Calculated properties

Ca2Pd4InSi3 in P-4m2 by r²SCAN => ΔE_hull 60 meV atom⁻¹, cohesion energy 4.43 eV/atom, DOS at EF 0.46 per eV per atom, bare Sommerfeld coefficient 10.9 mJ/(mol K²), volumetric mass density 6.32 g/cm³